[r2SCAN meta-GGA] BiIn₂₈Ga₃O₄₈ (P-1, No. 2): bulk modulus = 169 GPa
[WC] Cu2HgBr2I2 (P1): bulk modulus = 20 GPa
[r2SCAN meta-GGA] SnS₂ (Fd-3m, No. 227): bulk modulus = 45 GPa [experiment: SnS2 (berndtite, P-3m1): bulk modulus = 29 GPa (single crystal, linear P-V fit to 5 GPa, static compression)]
[GGA-PBEsol] LaPtZn (P-6m2, No. 187): bulk modulus = 92 GPa
[r2SCAN meta-GGA] La₂Mg₄RhPt (Amm2, No. 38): bulk modulus = 60 GPa
[r2SCAN meta-GGA] PbGa₄Ge₃Sb₄O₂₄ (Pmm2, No. 25): bulk modulus = 215 GPa
[r2SCAN+rVV10] CdAu₂SiSe₂S₂ (C2, No. 5): bulk modulus = 44 GPa
[r2SCAN meta-GGA] Sr₂BiTaO₆ (C2/m, No. 12): bulk modulus = 139 GPa
[r2SCAN+U] NiGe(BO3)2 (R-3): bulk modulus = 193 GPa
[MACE-MPA-0 (machine-learned potential)] Mg₂InNbO₆ (R3, No. 146): bulk modulus = 151 GPa
[r2SCAN meta-GGA] HfNb3Co8 (R3m): bulk modulus = 201 GPa
[r2SCAN+rVV10] C24H32FeN8O4 (P-1): bulk modulus = 20 GPa